DFT results

Within r²SCAN+rVV10, amorphous Si47B29Al16Ge8 oxide (remark: a learned potential made the glass) is found to have a harmonic heat capacity (500 K) of 0.975 J/(g K) and a harmonic heat capacity (600 K) of 1.04 J/(g K).
Ca4Bi2Te (I-42d) was studied in r²SCAN+rVV10, where its mean phonon frequency (Ca) equals 151 cm-1, its mean phonon frequency (Bi) equals 74 cm-1 and its mean phonon frequency (Te) equals 84 cm-1.
FeS5Th2 (No. 15) was studied in r2SCAN meta-GGA, where its electron density of states mass equals 9.7 m_e, its effective density of conduction states at 300 K equals 7.6e+20 per cm³, its distance to the next conduction band of its spin equals 0.03 eV, its hole mass equals 4.9 m_e, its hole density of states mass equals 6.9 m_e and its effective density of valence states at 300 K equals 4.6e+20 per cm³.
Within PBEsol+DMFT, BaNi2Rh3 (No. 191) is found to have a largest lasting moment of a d shell in the paramagnet of 0.219 μB, a largest instantaneous moment of a d shell of 1.200 μB and a mass enhancement of the quasiparticles of 1.543.
Within HSE06 hybrid DFT, Nb3O6Sc (No. 155) (remark: without LO-TO splitting) is found to have a highest zone-center phonon frequency of 677 cm⁻¹.
C3Hf2Ti (No. 139) was studied in DFT (PBEsol), where its volume equals 11.5 Å³ per atom.
Within r²SCAN with HSE06 band edges, oxygen-site chlorine (Cl_{O}) in HfO7V2 (No. 205) (24d: 0.06, 0.7, 0.41) (remark: further charges may be stable) is found to have an emission width at 300 K (hole capture at charge 0) of 0.69 eV.
D022 Pt3V (No. 139) (ferromagnetic) was studied in r2SCAN meta-GGA, where its density of states within about 0.4 eV of the Fermi level equals 0.830 states/eV per atom, its spin polarisation near the Fermi level equals 35.76 % and its largest spin moment on one atom equals 1.223 μB. Experimentally, Pt3V (phase not stated) has an ordered moment of 1 μB (for V, 1.7 K, atomically ordered).
Within r2SCAN meta-GGA, LiSbZn (No. 216) is found to have a largest shear thickness coupling k2 of 7.5 %, a largest clamped film e31f of 0.70 C/m² and a largest harvesting figure of 3.0 GPa.
F8Na2PuSr (No. 119) was studied in r2SCAN meta-GGA, where its formation energy equals -3.73 eV per atom.
CaGe3Se4 (No. 6) was studied in r²SCAN+rVV10, where its volume equals 24.1 Å³ per atom.
O10PbS3 (No. 60) was studied in r²SCAN shifted to the HSE06 gap, where its onset of direct absorption at 1 per μm equals 6.78 eV, its calculated onset above band gap equals 0.06 eV, its onset of direct absorption at 10 per μm equals 7.02 eV, its direct absorption at 589 nm equals 0.00 per μm and its efficiency of an ideal solar cell 0.5 μm thick by direct absorption equals 0.0 %.
Within r2SCAN meta-GGA, B2Ga2Nb3Ta (No. 156) is found to have a mean Bader charge (Ta) of 1.24 e, a mean Bader charge (Nb) of 1.17 e, a mean Bader charge (Ga) of -0.70 e and a mean Bader charge (B) of -1.68 e.
Within r²SCAN+rVV10 shifted to the HSE06 gap, Br6EuFr2K (No. 225) is found to have a direct absorption at 589 nm of 11 per μm and an efficiency of an ideal solar cell 0.5 μm thick by direct absorption of 23.0 %.
Cu2MoBr6 (R-3) was studied in r2SCAN meta-GGA (remark: doubtful: the run may have ended in a false, metastable or unconverged electronic or spin state), where its density of states within about 0.2 eV of the Fermi level equals 1.144 states/eV per atom, its spin polarisation near the Fermi level equals -43.34 % and its largest spin moment on one atom equals 2.328 μB.
Holes in GaH2P3O10·2H2O (No. 13) was studied in r²SCAN + SOC (remark: The holes are so heavy that they may hop rather than move in bands, which the calculation assumes), where its highest power factor over relaxation time (300 K) equals 5.9 ×10¹⁰ W/(m K² s).
A self-trapped electron in BaSbO(BO3) (Pnma) was studied in r2SCAN meta-GGA, where its trapping energy equals 1.17 eV, its level below conduction band equals 3.44 eV and its distortion energy equals 2.27 eV.
CeVBr6 (C2/m) was studied in r²SCAN+U+rVV10 shifted to the HSE06 gap, where its refractive index at long wavelengths equals 2.35, its electronic permittivity equals 5.51, its birefringence at long wavelengths equals 0.715, its birefringence at 589 nm equals 1.479, its onset of direct absorption at 1 per μm equals 1.71 eV and its calculated onset above band gap equals 0.09 eV.
Within r2SCAN meta-GGA, AlPtSc (No. 62) is found to have a shear modulus of 37.4 GPa, a Young's modulus of 103 GPa, a Poisson ratio of 0.37, a density of 8.47 g/cm³, a hydrostatic bulk modulus of 134 GPa and a universal anisotropy index of 2.6.
MgSn4Te5 (No. 166) was studied in r²SCAN+rVV10, where its rms displacement at 298 K (Mg, c) equals 0.136 Å, its rms displacement at 298 K (Mg, perpendicular to c) equals 0.129 Å, its rms displacement at 298 K (Sn, c) equals 0.123 Å, its rms displacement at 298 K (Sn, perpendicular to c) equals 0.123 Å, its rms displacement at 298 K (Te, c) equals 0.104 Å and its rms displacement at 298 K (Te, perpendicular to c) equals 0.101 Å.
AlAs4GaIn2 (No. 160) was studied in r2SCAN meta-GGA, where its calculated band gap equals 0.40 eV.
PdSn4Se3 (Pm) was studied in r²SCAN+rVV10, where its absorption of a small sphere in water (400 to 700 nm) equals 9.8 μm²/μm³ and its absorption of a small sphere in water (700 to 1350 nm) equals 3.4 μm²/μm³.
Pd3W (No. 139) (uniaxial strain ε = -1% along [110]) was studied in HSE06 hybrid DFT, where its lowest optical phonon at the zone centre (negative if imaginary) equals 118.0 cm⁻¹.
Within HSE06 + SOC, conduction-band electrons in triclinic Ca2P2O7·2H2O is found to have a Seebeck coefficient at 300 K (doping 1e+18 per cm³) of -412 μV/K, a Seebeck coefficient at 300 K (doping 1e+19 per cm³) of -221 μV/K and a Seebeck coefficient at 300 K (doping 1e+20 per cm³) of -73 μV/K.